{"formula": "RuFe3Sc2C2P2", "sg": "Cm", "xc": "PBEsol+DMFT", "Sommerfeld coefficient [mJ/(mol K²)]": 13.26}
{"formula": "Ti2S", "sg": "P63/mmc", "xc": "PBEsol+DMFT", "Sommerfeld coefficient [mJ/(mol K²)]": 5.382}
{"formula": "CuNi", "sg": "Pmmn", "xc": "PBEsol+DMFT", "Sommerfeld coefficient [mJ/(mol K²)]": 9.962}
{"formula": "(001) Ni3Co2 surface", "sg": "I4/mmm", "case": "17.5 Å film", "xc": "PBEsol+DMFT", "Sommerfeld coefficient [mJ/(mol K²)]": 138.50}
{"formula": "Hf3VC4", "sg": "Pmmm", "xc": "PBEsol+DMFT", "Sommerfeld coefficient [mJ/(mol K²)]": 6.736}
{"formula": "NbTaN2", "sg": "Pmma", "xc": "PBEsol+DMFT", "Sommerfeld coefficient [mJ/(mol K²)]": 1.992}
{"formula": "NbTa2Si2C5", "sg": "P3m1", "xc": "PBEsol+DMFT", "Sommerfeld coefficient [mJ/(mol K²)]": 11.06}
{"formula": "MoCs2Br5I", "sg": "I4mm", "case": "-0.75% biaxial strain in the (001) plane", "xc": "PBEsol+DMFT", "Sommerfeld coefficient [mJ/(mol K²)]": 103.86}
{"formula": "HfTiGe", "sg": "P4/nmm", "xc": "PBEsol+DMFT", "Sommerfeld coefficient [mJ/(mol K²)]": 5.859}
{"formula": "(010) NiHf2P surface", "sg": "P21/m", "case": "7.1 Å film", "xc": "PBEsol+DMFT", "Sommerfeld coefficient [mJ/(mol K²)]": 8.824}
{"formula": "(001) V2TaSi6 surface", "sg": "C222", "case": "6.4 Å film", "xc": "PBEsol+DMFT", "Sommerfeld coefficient [mJ/(mol K²)]": 31.527}
{"formula": "V3WN4", "sg": "Pmm2", "case": "on the lattice of WMo3N4", "xc": "PBEsol+DMFT", "Sommerfeld coefficient [mJ/(mol K²)]": 10.392}
{"formula": "Ru5V", "sg": "Cmmm", "xc": "PBEsol+DMFT", "Sommerfeld coefficient [mJ/(mol K²)]": 19.188}
{"formula": "NbTaCr2C4", "sg": "P2/m", "xc": "PBEsol+DMFT", "Sommerfeld coefficient [mJ/(mol K²)]": 55.632}
{"formula": "Pd2La2O3N", "sg": "Fmmm", "case": "on the lattice of La2Ni2O3N", "xc": "PBEsol+DMFT", "Sommerfeld coefficient [mJ/(mol K²)]": 3.824}
{"formula": "InPd2Hf", "sg": "P4/mmm", "xc": "PBEsol+DMFT", "Sommerfeld coefficient [mJ/(mol K²)]": 4.740}
{"formula": "AlPdZrMg", "sg": "F-43m", "xc": "PBEsol+DMFT", "Sommerfeld coefficient [mJ/(mol K²)]": 4.040}
{"formula": "(010) Pd5PtGeSi2 surface", "sg": "Amm2", "case": "5.6 Å film", "xc": "PBEsol+DMFT", "Sommerfeld coefficient [mJ/(mol K²)]": 4.518}
{"formula": "Mg2NiN2", "sg": "C2/m", "case": "+3% biaxial strain in the (001) plane", "xc": "PBEsol+DMFT", "Sommerfeld coefficient [mJ/(mol K²)]": 0.345}
{"formula": "PdFe3B2", "sg": "Fmm2", "xc": "PBEsol+DMFT", "Sommerfeld coefficient [mJ/(mol K²)]": 130.32}
{"formula": "Al4IrNiLu2", "sg": "Amm2", "case": "1 + 1 superlattice", "xc": "PBEsol+DMFT", "Sommerfeld coefficient [mJ/(mol K²)]": 10.968}
{"formula": "CuCo5", "sg": "Cmmm", "xc": "PBEsol+DMFT", "Sommerfeld coefficient [mJ/(mol K²)]": 117.30}
{"formula": "1T-VSe2", "case": "-1.6% biaxial strain in the (0001) plane", "xc": "PBEsol+DMFT", "Sommerfeld coefficient [mJ/(mol K²)]": 10.065}
{"formula": "PbPdS", "sg": "Pca21", "xc": "PBEsol+DMFT", "Sommerfeld coefficient [mJ/(mol K²)]": 1.398}
{"formula": "AlNiCu2Te4", "sg": "I-42m", "xc": "PBEsol+DMFT", "Sommerfeld coefficient [mJ/(mol K²)]": 14.272}
{"formula": "AuPdO2", "sg": "R-3m", "case": "on the lattice of PdGaO2", "xc": "PBEsol+DMFT", "remark": "doubtful: the result may have an error that comes from the set-up or the analysis", "Sommerfeld coefficient [mJ/(mol K²)]": 7.096}
{"formula": "Mn2NbTa", "sg": "P4/mmm", "case": "on the lattice of HfNbMn2", "xc": "PBEsol+DMFT", "Sommerfeld coefficient [mJ/(mol K²)]": 3.824}
{"formula": "MoWSi2", "sg": "Imm2", "xc": "PBEsol+DMFT", "Sommerfeld coefficient [mJ/(mol K²)]": 3.640}
{"formula": "YV2Al4", "sg": "I4/mmm", "xc": "PBEsol+DMFT", "Sommerfeld coefficient [mJ/(mol K²)]": 11.977}
{"formula": "TaNi3", "sg": "P63/mmc", "xc": "PBEsol+DMFT", "Sommerfeld coefficient [mJ/(mol K²)]": 6.692}
{"formula": "TiZrLa2SiGe", "sg": "P2221", "case": "1 + 1 superlattice", "xc": "PBEsol+DMFT", "Sommerfeld coefficient [mJ/(mol K²)]": 21.546}
{"formula": "NbS2", "sg": "R3m", "experimental value": "NbS2 (phase not stated): Sommerfeld coefficient = 10.71 mJ/(mol K²)", "xc": "PBEsol+DMFT", "Sommerfeld coefficient [mJ/(mol K²)]": 5.094}